DFT results

r²SCAN run on La3Co3Au (P21/m) finished: states at the Fermi level = 0.86 per eV per atom
r²SCAN run on La2MgIrO6 (lanthanum magnesium iridium oxide) (R-3, rhombohedral) finished: states at the Fermi level = 0.17 per eV per atom
r²SCAN run on tetrapalladium sulfide (P-421c, tetragonal) finished: states at the Fermi level = 0.49 per eV per atom
r²SCAN run on ditantalum silicide (I4/mcm, tetragonal) finished: states at the Fermi level = 0.47 per eV per atom
r²SCAN run on VCr2Si6 (vanadium chromium silicide) (C222, orthorhombic) finished: states at the Fermi level = 0.25 per eV per atom
r²SCAN run on Nb6W5Mn (Immm) finished: states at the Fermi level = 0.57 per eV per atom
r2SCAN+rVV10 run on NaAg2IrCl8 (sodium silver iridium chloride) (P2/m, monoclinic) finished: states at the Fermi level = 0.54 per eV per atom
r²SCAN run on Y4BSe2S (I-4m2, tetragonal) finished: states at the Fermi level = 0.24 per eV per atom